First-principles data

Compound, Space group, Functional, Calculated band gap [eV]
InAl2PAs2, Cm, HISS, 2.19